Simulation summary

- Pb3Sb2O8 in C2/m, #12: r2SCAN+rVV10 mean electron mass 0.42 m_e
- MgCrO3 in P-1: r2SCAN+U mean electron mass 4.30 m_e
- TiZrHfS6 in Cm, #8: rev-vdW-DF2 (remark: doubtful) mean electron mass 0.72 m_e
- Fe2TeO6 in P42/mnm: r2SCAN+U mean electron mass 3.40 m_e
- Pb3Zn2SeSTe3 in Cm: DFT-r2SCAN mean electron mass 0.24 m_e
- C31H19N3 in Cc, -1% biaxial strain in the (001) plane: r2SCAN+D3(BJ) mean electron mass 6.80 m_e
- Ti2ZrCaO7 in P-1, #2: DFT-r2SCAN mean electron mass 8.00 m_e
- C14H17BrCl2N2S in P-1: r2SCAN+rVV10 mean electron mass 5.70 m_e
- ScSF in P4/nmm, #129: HISS+SOC mean electron mass 0.43 m_e
- ZnMgF4 in C2/m, #12: r2SCAN+rVV10 mean electron mass 0.54 m_e
- ZnCuLaAs2 in P3m1, #156: DFT-r2SCAN mean electron mass 0.36 m_e
- ZnNa2Si2S6 in Cc, #9: DFT-r2SCAN mean electron mass 1.20 m_e
- C5FeSe5 in C2/c, #15, +2% biaxial strain in the (100) plane, other dimensions held: DFT (LDA) mean electron mass 3.31 m_e
- Er2S3O12 in Pbcn, #60: DFT-r2SCAN mean electron mass 0.70 m_e
- NpCu2Na2Se4 in C2/m, #12: DFT-r2SCAN mean electron mass 4.40 m_e
- C12H9Cl4NO2 in P-1, #2: r2SCAN+rVV10 mean electron mass 24.00 m_e
- Cr2K2HAsO10 in P32, #145: DFT-r2SCAN mean electron mass 10.00 m_e
- Ni3Rb2S4 in Fmmm, #69: DFT-r2SCAN mean electron mass 1.30 m_e
- C6H6N4O in P21/c: r2SCAN+rVV10 mean electron mass 7.20 m_e
- LaAgOS (lanthanum silver oxysulfide) in P4/nmm, #129: DFT-r2SCAN mean electron mass 0.41 m_e
- CoNi2Cs2S4 in Fmmm, #69: r2SCAN+rVV10 mean electron mass 1.17 m_e
- GeO2 in P21/c: DFT-r2SCAN mean electron mass 0.52 m_e
- Ca2NCl (calcium nitride chloride) in R-3m, #166: LDA (VWN) mean electron mass 0.57 m_e
- ZrBr2Cl2 in P2/c, #13: r2SCAN+rVV10 mean electron mass 4.90 m_e